DFT (r2SCAN) predicts that WRe3C2 [P-3m1] has a volume of the unit cell of 140.4 Å³ and a number of formula units Z of 2.
DFT-PBE gives Mg3Hg2ZnTe6 [P3m1] a volume of the unit cell of 413.3 Å³, a number of formula units Z of 1 and a volume per atom of 34.44 Å³.
DFT (r2SCAN) predicts that YCo2Ga [Pmma] has a volume of the unit cell (8 atoms) of 131.9 Å³.
DFT (r2SCAN) gives cuprite Cu2O a volume of the unit cell (Z = 2) of 76.56 Å³.
mBEEF gives AlW2Mo5 [I4/mmm] a volume of the unit cell of 244.1 Å³ and a number of atoms in the cell of 16.
DFT (r2SCAN) predicts that SnGeSi2O8 [P3] has a volume of the unit cell of 217.7 Å³ and a number of formula units Z of 1.
DFT (r2SCAN) predicts that CoRh2 [Immm] has a volume of the unit cell (Z = 2) of 79.32 Å³.
r2SCAN+U gives CrNbVO6 [Pna21] a volume of the unit cell of 373.0 Å³ and a number of atoms in the cell of 36.
HSEsol predicts that V3WC4 [P4/mmm] has a volume of the unit cell of 71.94 Å³, a number of formula units Z of 1 and a volume per atom of 8.992 Å³.
DFT-PBE predicts that Pb3Si [R3m] has a volume of the unit cell (hexagonal axes, Z = 3) of 446.4 Å³.
rigid-ion Morse (force field) gives ZrTiSi2O8 [C222] a volume of the unit cell of 262.4 Å³ and a number of formula units Z of 2.
MACE-MPA-0 (machine-learned potential) predicts that Sr2ZrGeO6 [Fm-3m] has a volume of the unit cell of 514.6 Å³ and a number of atoms in the cell of 40.
GFN1-xTB (tight binding) predicts that ZrSe3 [P21/m] has a volume of the unit cell (8 atoms) of 175.8 Å³ and a volume per atom of 21.97 Å³.
DFT (r2SCAN) gives Li2CdOCl2 [Cmc2_1] a volume of the unit cell (24 atoms) of 441.1 Å³ and a volume per atom of 18.38 Å³.
HISS+SOC predicts that WAl4 [I4/m] has a volume of the unit cell (Z = 2) of 150.3 Å³.
WC gives SrZrO2S [P4mm] a volume of the unit cell (Z = 1) of 90.03 Å³.